formula, space group, system, theory, mean atomic volume [Å^3/atom]
BaMgSi3, "I-4m2, tetragonal", -, r2SCAN+rVV10, 22
ordered Hf0.5Ti0.5S2, "P-3m1, trigonal", "m/n superlattice, m = 3, n = 3", HSE06+D3, 21
CsNpTeSe, R3m, -, r2SCAN+rVV10, 37
Al2Ga3P3Se3, "Pm, monoclinic", -, GGA-PBEsol, 22
Y4MgTe5, "I4/m, tetragonal", -, r2SCAN+rVV10, 28
La4GaSn3, Pmm2, -, r²SCAN, 31
V8Pd, "I4/mmm, tetragonal", at 4.5 GPa, MEAM (force field), 14
TlGaAl2As4, "P-42_1m, tetragonal", -, r2SCAN+rVV10, 24